Computed values

Sc3(SeO3)4F [P63] by r2SCAN meta-GGA -> energy above the convex hull 1 meV per atom, E<sub>coh</sub> 4.95 eV atom⁻¹, ρ 4.01 g/cm³